r²SCAN+rVV10 run on C12H12Cl2N4O4Pd (Cc) finished: energy above hull = 378 meV/atom, cohesive energy = 4.70 eV/atom, density = 1.99 g/cm³
r²SCAN+rVV10 run on Na2Sr3NpS6 (#12) finished: energy above hull = 28 meV/atom, cohesive energy = 4.70 eV/atom, density = 4.12 g/cm³, formation energy with spin-orbit coupling = -2.073 eV/atom
r²SCAN+U run on Ba10MgMn6O24F2 (#1) finished: energy above hull = 106 meV/atom, density = 4.78 g/cm³
r²SCAN+rVV10 run on C6H10Cl6O2 (P21/c) finished: energy above hull = 272 meV/atom, cohesive energy = 3.81 eV/atom, density = 1.78 g/cm³
r²SCAN run on Tb8CoGa3 (#186) (remark: 4f levels left out) finished: energy above hull = 0.0 meV/atom, density = 8.50 g/cm³, net moment without 4f moments = 0.00 μB per formula unit
r²SCAN+rVV10 run on CsCuS (Pnma) finished: energy above hull = 0.0 meV/atom, cohesive energy = 3.55 eV/atom, density = 3.87 g/cm³
r²SCAN+U run on Bi6Zn3Fe4O24 (#2) finished: energy above hull = 135 meV/atom, density = 6.78 g/cm³, formation energy with spin-orbit coupling = -1.111 eV/atom
r²SCAN+rVV10 run on C32H24Cl2Cu2N4O6 (#2) finished: energy above hull = 198 meV/atom, cohesive energy = 5.23 eV/atom, density = 1.80 g/cm³
r²SCAN+rVV10 run on RbMgP (#129) finished: energy above hull = 0.0 meV/atom, cohesive energy = 2.86 eV/atom, density = 2.97 g/cm³
r²SCAN run on Na8Si7O18 (R-3m) finished: energy above hull = 30 meV/atom, cohesive energy = 5.47 eV/atom, density = 3.02 g/cm³
r²SCAN+rVV10 run on Rb2GdYS4 (#164) finished: energy above hull = 1 meV/atom, cohesive energy = 4.98 eV/atom, density = 4.16 g/cm³
r²SCAN+rVV10 run on Al2TeSe4 (#87) finished: energy above hull = 0.0 meV/atom, cohesive energy = 3.69 eV/atom, density = 4.56 g/cm³, formation energy with spin-orbit coupling = -0.717 eV/atom
r²SCAN+rVV10 run on ordered Cs0.5K1.5Se (#26) finished: energy above hull = 12 meV/atom, cohesive energy = 2.80 eV/atom, density = 3.18 g/cm³
r²SCAN+rVV10 run on C15H14N2O4 (#15) finished: energy above hull = 224 meV/atom, cohesive energy = 5.07 eV/atom, density = 1.50 g/cm³
r²SCAN run on Sr4Sn4O11 (#6) finished: energy above hull = 84 meV/atom, cohesive energy = 5.07 eV/atom, density = 6.25 g/cm³, formation energy with spin-orbit coupling = -2.357 eV/atom
r²SCAN+U run on K2U3TaO12 (#12) finished: energy above hull = 73 meV/atom, density = 5.77 g/cm³
r²SCAN run on Ra2LuNpO6 (#225) finished: energy above hull = 0.0 meV/atom, cohesive energy = 6.27 eV/atom, density = 9.63 g/cm³, formation energy with spin-orbit coupling = -3.421 eV/atom
r²SCAN run on Li5SbS4Cl2 (#38) finished: energy above hull = 21 meV/atom, cohesive energy = 3.40 eV/atom, density = 2.46 g/cm³, formation energy with spin-orbit coupling = -1.330 eV/atom
r²SCAN+U run on LuCr4Am3O12 (#6) finished: energy above hull = 13 meV/atom, density = 9.60 g/cm³, formation energy with spin-orbit coupling = -2.981 eV/atom
r²SCAN+rVV10 run on Ba6ZrS8 (#225) finished: energy above hull = 46 meV/atom, cohesive energy = 5.24 eV/atom, density = 3.97 g/cm³
r²SCAN run on Ca2Cu2ThS5 (#12) finished: energy above hull = 58 meV/atom, cohesive energy = 4.97 eV/atom, density = 4.67 g/cm³, formation energy with spin-orbit coupling = -1.698 eV/atom
r²SCAN+U run on Li2CoAlO4 (C2/m) finished: energy above hull = 0.0 meV/atom, density = 4.26 g/cm³
r²SCAN run on Y2ScInS6 (R3) finished: energy above hull = 52 meV/atom, cohesive energy = 5.14 eV/atom, density = 3.75 g/cm³
r²SCAN+rVV10 run on LiAgBa2Br6 (#14) finished: energy above hull = 11 meV/atom, cohesive energy = 3.77 eV/atom, density = 4.88 g/cm³